Calculated properties

crystal  space group  functional  refractive indices for light polarised (along a)  refractive indices for light polarised (along b)  refractive indices for light polarised (along c)
MgTe₂Zn  Pmn2₁, orthorhombic  r2SCAN  2.495  2.466  2.516